{"formula": "polar orthorhombic ZrO2", "xc": "SevenNet-l3i5 (machine-learned potential)", "conventional cell volume [Å³]": 141.7, "number of atoms in the cell": 12, "volume per atom [Å³]": 11.81}
{"formula": "Cs5V2As4", "sg": "I222", "xc": "r2SCAN+rVV10", "conventional cell volume [Å³]": 827.4, "number of atoms in the cell": 22}
{"formula": "AgScTiS4", "sg": "Imma", "xc": "r2SCAN+rVV10", "conventional cell volume (28 atoms) [Å³]": 570.9}
{"formula": "BaSr2NbO5", "sg": "Immm", "xc": "r2SCAN meta-GGA", "conventional cell volume (Z = 2) [Å³]": 286.9}